Computed values

Task: estimate the r²SCAN result for Ti7Al3B20 (space group Pmmm).
Answer: crystal density 4.14 g/cm^3, energy relative to competing phases 32 meV per atom, E_coh per atom 6.35 eV atom⁻¹ and density of states at the Fermi energy 0.19 per eV per atom

Task: estimate the r²SCAN result for TiCr2Ir3 (space group P2/c).
Answer: crystal density 14.34 g/cm^3, energy relative to competing phases 41 meV per atom, E_coh per atom 5.99 eV atom⁻¹ and density of states at the Fermi energy 0.71 per eV per atom

Q: What does r²SCAN give for In3Te2S (space group Imm2)?
A: The crystal density is 6.06 g/cm^3, the energy relative to competing phases is 136 meV per atom, the E_coh per atom is 2.87 eV atom⁻¹ and the density of states at the Fermi energy is 0.37 per eV per atom.

Task: estimate the r²SCAN result for InAl4As4P (space group R3m).
Answer: crystal density 3.922 g/cm^3, mean NN distance 2.448 Å, lattice parameter along the a axis 4.043 Å, unit-cell edge length c 49.65 Å and average of the 4 shortest interatomic distances from the P site 2.426 Å

Task: estimate the r²SCAN+rVV10 result for InAsSe (space group Pnma).
Answer: crystal density 5.61 g/cm^3, energy relative to competing phases 17 meV per atom and E_coh per atom 3.24 eV atom⁻¹

Task: estimate the r²SCAN result for Y2Sc3Ni3 (space group P4/mmm).
Answer: crystal density 5.07 g/cm^3, energy relative to competing phases 48 meV per atom, E_coh per atom 4.59 eV atom⁻¹ and density of states at the Fermi energy 1.06 per eV per atom

Task: estimate the r²SCAN+rVV10 result for TlMg2SbO6 (space group R-3).
Answer: crystal density 6.79 g/cm^3, energy relative to competing phases 37 meV per atom and E_coh per atom 4.59 eV atom⁻¹

Task: estimate the r²SCAN+rVV10 result for a-Ti-Hf-Y-O (cation ratio Ti:Hf:Y = 66:19:15) (remark: a learned potential made the glass).
Answer: mass per unit volume 5.338 g/cm^3, tensile modulus 132.954 GPa, average cation coordination number 6.103, average bond length 2.053 Å and formation energy per atom (E_form) -3.485 eV atom⁻¹

Task: estimate the r²SCAN+D4 result for W2O3(BO3)2 (space group R32).
Answer: crystal density 5.65 g/cm^3 and energy relative to competing phases 83 meV per atom

Q: What does r²SCAN give for BaCdPF (space group P4/nmm)?
A: The crystal density is 5.53 g/cm^3, the energy relative to competing phases is -8 meV per atom and the E_coh per atom is 3.89 eV atom⁻¹.

Q: What does r²SCAN+rVV10 give for defect chalcopyrite ZnGa2Te4?
A: The crystal density is 5.64 g/cm^3, the energy relative to competing phases is -17 meV per atom and the E_coh per atom is 2.98 eV atom⁻¹.
When it is measured, the density is 5.67 g/cm³ (defect chalcopyrite, structure uncertain).

Q: What does r²SCAN give for Mg2RuCl6 (space group C2/m)?
A: The crystal density is 2.98 g/cm^3, the energy relative to competing phases is 39 meV per atom and the E_coh per atom is 3.58 eV atom⁻¹.